Simulation summary

- CuRuBr6 (C2/m): r2SCAN+rVV10 shifted to the HSE06 gap 589 nm refractive index for polarization 4° off the c-axis 2.16, real part of the refractive index for E ∥ b at 589 nm 2.41, RI at 589 nm (almost normal to the bc plane) 2.61
- K3Nd2YSe6 (C2/m, monoclinic): r2SCAN+rVV10 enthalpy of formation -2.0 eV atom⁻¹
- K2Cu (P6/mmm): PET-OMAD-S (machine-learned potential) G_VRH 3.95 GPa, VRH Young's modulus 10.70 GPa, second-order elastic constant C11 18.12 GPa, second-order elastic constant C12 16.97 GPa, second-order elastic constant C13 3.02 GPa, second-order elastic constant C33 27.44 GPa
- Ba2CaNpO6 (P21/c): r2SCAN meta-GGA E above hull 0.0 meV/atom, cohesive energy 6.06 eV atom⁻¹, mass density 6.65 g/cc, formation energy E_f calculated with spin–orbit coupling (SOC) -3.339 eV atom⁻¹; vs measured: Ba2CaNpO6 (phase not stated): formation enthalpy = -3159.3 kJ/mol (298.15 K)
- Ca3PdCu8 (R3m, rhombohedral): r2SCAN meta-GGA reflectance at 450 nm 55 %, reflectance at 550 nm 58 %, reflectance at 633 nm 59 %, reflectance at 650 nm 63 %
- Y2Mg2Ru (I4/mmm, tetragonal): r2SCAN meta-GGA 4d orbital population per Y atom (occupied states) 2.2, band center ε_4d − EF of occupied Y states -1.75 eV, 4d orbital population per Ru atom (occupied states) 7.5, band center ε_4d − EF of occupied Ru states -1.87 eV
- SrLaGaS4 (P21/m), (001) surface, ending in Sr over S: r2SCAN+rVV10 vertical relaxation of surface strontium (negative towards the centre of the slab) -0.31 Å
- YZr5N4 (C2/m, monoclinic): r2SCAN meta-GGA r2SCAN resistivity of a square wire of width 8 nm at room temperature, including any spin-orbit correction 39.0 μΩ cm, Drude relaxation time at room temperature (r2SCAN, with any spin-orbit correction) 9.5 fs, ρph(77 K) from Ziman's formula (r2SCAN, with any SOC correction) 5.27 μΩ cm, plasma frequency (r2SCAN, with any SOC correction) 3.14 eV, temperature coefficient of the phonon-limited resistivity at room temperature (r2SCAN, with any spin-orbit correction) 0.420 % per K, ρ_max/ρ_min over directions (r2SCAN, SOC-corrected where applicable) 3.68
- Sr5Al2As6 (Pbam, orthorhombic): r2SCAN+rVV10 dE_g/dP 1.0 meV/GPa, calculated hydrostatic deformation potential of the gap (dE_g/dlnV) -0.05 eV, calculated slope of the minimum direct gap vs. ln(V/V0) -0.06 eV, modulus of hydrostatic compression 49.9 GPa
- CdGaPS (R3m): HSE06 hybrid DFT ε∞ 7.06, RI 2.66, linear birefringence 0.024, electronic zero-frequency reflectivity R(0) 0.205, electronic dipole polarizability 14.4 Å³ per formula unit
- Ca2MgRu2 (Immm, orthorhombic): HSE06 hybrid DFT lowest Γ-point phonon frequency excluding acoustic modes (imaginary reported as negative) 91.23 cm-1
- Nb4Pd3Se12 (C2/m): r2SCAN+rVV10 volume per atom 22 Å^3/atom
- AlCrF6 (R-3, rhombohedral), at 600 K: r2SCAN+U a-axis lattice thermal conductivity 6.4 W/(m·K), lattice contribution to the b-axis thermal conductivity 6.4 W/(m·K), lattice thermal conductivity along the c axis 9.5 W/(m·K)
- Ba2IrPt3Ge4 (P-4m2, tetragonal): r2SCAN meta-GGA average volume of barium atoms by Bader partitioning 23.4 Å³, average volume of iridium atoms by Bader partitioning 22.8 Å³, average volume of platinum atoms by Bader partitioning 23.8 Å³, average volume of germanium atoms by Bader partitioning 16.4 Å³
- Co2VS3 (P21/m, monoclinic): r2SCAN+rVV10 electron effective mass parallel to the layers 3.7 m_e, density of states effective mass for electrons 7.6 m_e, conduction-band effective DOS at room temperature 5.3e+20 per cm³, ΔE to next CB (same spin) 0.23 eV, hole effective mass mp* 1.5 m_e, hole eff. mass (in-plane) 1.1 m_e
- Ag2Mn2Fe(PO4)3 (C2, monoclinic): r2SCAN+U net magnetization 0.2 μ_B/atom
- In2Se3-tet on GeS: r2SCAN+rVV10 interlayer binding energy 14.90 meV/Å², vdW gap width 3.357 Å, interfacial dipole step ΔV -0.061 eV
- I4/mmm Pt2Si(101) on F-43m AlP(110): r2SCAN+rVV10 (remark: this method failed a lab check: work of separation) work of separation 1.72 J/m2
- Sc2RuPt (P4/mmm, tetragonal): r2SCAN meta-GGA plasma frequency 4.72 eV, rms electron group velocity at EF 7.73 ×10⁵ m/s, bulk resistivity × electron mean free path 17.6 ×10⁻¹⁶ Ω m², minimum plasma frequency 4.14 eV, plasma frequency along the direction where it is highest 5.71 eV, ρ × λ (best axis) 12.5 ×10⁻¹⁶ Ω m²
- LaMnCoGe2 (I-4m2), (103) surface, ending in Mn over Ge: r2SCAN meta-GGA work function Φ 3.6 eV
- BaLaAu2 (Pmn21, orthorhombic): r2SCAN meta-GGA ρλ product along the least favorable axis 27.3 ×10⁻¹⁶ Ω m²
- melilite-type Ba2ZnGe2O7, negative charge carriers (e⁻): r2SCAN + spin-orbit coupling thermoelectric power (TEP) at 600 K with doping of 1e+18 per cubic centimetre -464 μV K⁻¹, thermoelectric power (TEP) at 600 K with doping of 1e+19 per cubic centimetre -270 μV K⁻¹, thermoelectric power (TEP) at 600 K with doping of 1e+20 per cubic centimetre -105 μV K⁻¹
- MgRu2Se5 (Pca21): r2SCAN+rVV10 volume per atom 19 Å^3/atom
- SrLaTe2 (P-3m1, trigonal): r2SCAN+rVV10 B0 47 GPa